Formula & Space group & Functional & Result \\
\hline
LaB$_{2}$O$_{4}$F & Pbca & DFT-r2SCAN & Fröhlich coupling constant α for electrons 17.9; hole Fröhlich coupling constant 7.23; average LO phonon energy 56 meV \\
calcium scandium oxide & Cmcm & DFT-r2SCAN & Fröhlich coupling constant α for electrons 2.49; e⁻ polaron binding energy 198 meV; electron effective mass including polaronic renormalisation 1.5 mₑ; hole Fröhlich coupling constant 4.04; binding energy of the hole polaron 337 meV; average LO phonon energy 77 meV \\
sodium metagallate & R$\bar{3}$m & DFT-r2SCAN & Fröhlich coupling constant α for electrons 1.57; e⁻ polaron binding energy 120 meV; electron effective mass including polaronic renormalisation 0.44 mₑ; hole Fröhlich coupling constant 3.99; binding energy of the hole polaron 314 meV; average LO phonon energy 75 meV \\